Calculated properties

Q: What does HSE06 give for the S$_{Si}$ defect in amorphous SiN$_{1.333}$ (site-averaged) (remark: this method failed its lab check in oxides; a learned potential made the glass)?
A: The effective correlation energy U (charge +1) is -0.78 eV and the effective correlation energy U (charge 0) is 2.54 eV.

Q: What does HSE06 give for interstitial Fe in amorphous SiO2 (mean over sites) (remark: this method failed its lab check; a learned potential made the glass; HSE06 spreads holes too much in silica)?
A: The effective correlation energy U (charge +1) is 1.51 eV.

Q: What does HSE06 give for the Fe$_{Si}$ defect in amorphous Si$_4$N$_2$O$_5$ (site-averaged) (remark: this method failed its lab check in oxides; a learned potential made the glass; HSE06 spreads holes too much in silica; only 1 of 6 sites gave a value)?
A: The effective correlation energy U (charge 0) is 1.58 eV.

Q: What does HSE06 give for the H$_{i}$ defect in amorphous HfO$_2$ (site-averaged) (remark: this method failed its lab check; a learned potential made the glass; only 4 of 11 sites gave a value)?
A: The effective correlation energy U (charge 0) is -2.76 eV.